DFT results

r2SCAN run on Au1 Ru1 V1 (P4/nmm) finished: hull distance = 76 meV per atom, cohesive energy E_c = 4.95 eV atom⁻¹, density of states at the Fermi level = 0.49 per eV per atom, Sommerfeld constant without mass enhancement = 3.45 mJ/(mol K²), mass density = 13.02 g/cc, formation energy with SOC = -0.153 eV atom⁻¹
r2SCAN run on Al3 Ir2 Ni1 Sc3 (P-62m) finished: hull distance = 64 meV per atom, cohesive energy E_c = 5.52 eV atom⁻¹, density of states at the Fermi level = 0.58 per eV per atom, Sommerfeld constant without mass enhancement = 12.42 mJ/(mol K²), mass density = 7.37 g/cc, formation energy with SOC = -0.876 eV atom⁻¹
PBEsol+DMFT run on Ag2 In2 Ti1 Zr1 (P-4m2) finished: Sommerfeld constant = 0.534 mJ/(mol K²)
r2SCAN run on SrCaPtGa (Amm2) finished: hull distance = 52 meV per atom, cohesive energy E_c = 3.86 eV atom⁻¹, density of states at the Fermi level = 0.56 per eV per atom, Sommerfeld constant without mass enhancement = 5.24 mJ/(mol K²), mass density = 6.02 g/cc, formation energy with SOC = -0.737 eV atom⁻¹
r2SCAN+U+rVV10 run on Cs3Mo2Br9 (P63/mmc) finished: vib. entropy (50 K) = 146 J/(mol K), vib. entropy (100 K) = 314 J/(mol K), vib. entropy (200 K) = 528 J/(mol K), vib. entropy (298 K) = 662 J/(mol K), vib. entropy (600 K) = 902 J/(mol K), vib. entropy (1000 K) = 1079 J/(mol K)
r2SCAN+rVV10, harmonic, at constant volume run on Tl3PbZrTe4I (P41) finished: harmonic phonon specific heat C_ph at 298 K using the r2SCAN functional = 246 J/(mol K)
r2SCAN run on Ir1 O6 Y3 (R-3) finished: heat capacity at 50 K and constant volume = 29 J/(mol K), heat capacity at 100 K and constant volume = 82 J/(mol K), heat capacity at 200 K and constant volume = 159 J/(mol K), heat capacity at 298 K and constant volume = 198 J/(mol K), heat capacity at 600 K and constant volume = 234 J/(mol K), heat capacity at 1000 K and constant volume = 244 J/(mol K)
r2SCAN run on Ta2Al3 (C2/m) finished: hull distance = 74 meV per atom, cohesive energy E_c = 5.61 eV atom⁻¹, density of states at the Fermi level = 0.39 per eV per atom, Sommerfeld constant without mass enhancement = 4.55 mJ/(mol K²), mass density = 8.96 g/cc, formation energy with SOC = -0.274 eV atom⁻¹ [experiment: Ta2Al3 (phase not stated): formation enthalpy = -94.6 kJ/mol (298 K, Knudsen effusion mass spectrometry)]